First-principles data

DFT-r2SCAN run on HfTi2Zn3 [P-3m1] finished: unit cell volume = 96.42 Å³, number of atoms in the cell = 6
DFT-r2SCAN run on BiNbO4 [Cc] finished: unit cell volume (Z = 4) = 437.3 Å³
rev-vdW-DF2 run on GeSb2Se2Te2 [R3m] finished: unit cell volume (hexagonal axes) = 599.0 Å³, number of atoms in the cell = 21
DFT-PBEsol run on CuCo4AlSe8 [F-43m] finished: unit cell volume (Z = 4) = 991.2 Å³, volume per atom = 17.70 Å³
r²SCAN+rVV10 run on TaMn4Al3 [P4/mmm] finished: unit cell volume = 114.3 Å³, number of formula units Z = 1
DFT-r2SCAN run on SmMnGaAlGe [P4/nmm] finished: unit cell volume (10 atoms) = 189.1 Å³
DFT-PBEsol run on CsPo [P6_3/mmc] finished: unit cell volume (4 atoms) = 213.8 Å³
HISS run on CuNi3Al6 [Amm2] finished: unit cell volume = 253.3 Å³, number of formula units Z = 2
PBE+D3 run on Mg3P2 [Pn-3m] finished: unit cell volume = 210.7 Å³, number of formula units Z = 2, volume per atom = 21.07 Å³
DFT-PBEsol run on RuAsP [Pmn2_1] finished: unit cell volume (6 atoms) = 92.42 Å³, volume per atom = 15.40 Å³
MACE-MPA-0 (machine-learned potential) run on WRu4 [I4/m] finished: unit cell volume (Z = 2) = 144.5 Å³
PBE+U run on LiVPO5 [Aem2] finished: unit cell volume (Z = 4) = 366.1 Å³
MACE-MPA-0 (machine-learned potential) run on ScZnAlO4 [R3m] finished: unit cell volume (hexagonal axes, Z = 3) = 234.0 Å³, volume per atom = 11.14 Å³
MACE-MPA-0+D3(BJ) (machine-learned potential) run on alpha-PbO2-type SnO2 finished: unit cell volume = 145.0 Å³, number of atoms in the cell = 12
DFT-PBE run on MnPdAs [P-62m] finished: unit cell volume = 144.9 Å³, number of atoms in the cell = 9
DFT-r2SCAN run on AcFeCoSi2 [I-4m2] finished: unit cell volume (Z = 2) = 179.2 Å³
DFT-PBE run on CsLuMgTe3 [Cmcm] finished: unit cell volume = 916.8 Å³, number of formula units Z = 4, volume per atom = 38.20 Å³
DFT-r2SCAN run on ZrOs2Si2 [Pbcm] finished: unit cell volume (Z = 4) = 298.8 Å³, volume per atom = 14.94 Å³
DFT-r2SCAN run on Yb2SnF6 [R-3m] finished: unit cell volume (hexagonal axes, 27 atoms) = 464.1 Å³
DFT-r2SCAN run on LaFeNi4 [P-6m2] finished: unit cell volume = 86.28 Å³, number of formula units Z = 1, volume per atom = 14.38 Å³
DFT-HSE06 run on ZnAg2SnS4 [I222] finished: unit cell volume = 382.5 Å³, number of atoms in the cell = 16, volume per atom = 23.91 Å³
TM run on elpasolite Cs2NaScBr6 finished: unit cell volume = 1318 Å³, number of formula units Z = 4
DFT-r2SCAN run on WO3 [P4/nmm] finished: unit cell volume (8 atoms) = 112.1 Å³
DFT-r2SCAN run on CaSn2 [P-3m1] finished: unit cell volume (Z = 1) = 91.08 Å³, volume per atom = 30.36 Å³
MACE-MPA-0 (machine-learned potential) run on InP2O4Br [P4/mmm] finished: unit cell volume = 105.4 Å³, number of atoms in the cell = 8
r²SCAN+D4 run on ZrS5 [Cmcm] finished: unit cell volume = 542.6 Å³, number of formula units Z = 4
DFT (LDA) run on RbClO3 [R3m] finished: unit cell volume (hexagonal axes) = 232.5 Å³, number of formula units Z = 3
DFT-r2SCAN run on Mg3Cu8In [P3m1] finished: unit cell volume (Z = 1) = 169.2 Å³
DFT-r2SCAN run on Ba2Ru2RhAuB4 [C222] finished: unit cell volume = 358.1 Å³, number of atoms in the cell = 20
PET-OMAD-S (machine-learned potential) run on Li2Au [R3m] finished: unit cell volume (hexagonal axes) = 147.4 Å³, number of formula units Z = 3
rigid-ion Morse (force field) run on BaZrO3 [I4/mcm] (remark: doubtful) finished: unit cell volume = 295.6 Å³, number of atoms in the cell = 20
DFT-r2SCAN run on PrMgPb6 [Fm-3m] finished: unit cell volume = 940.8 Å³, number of formula units Z = 4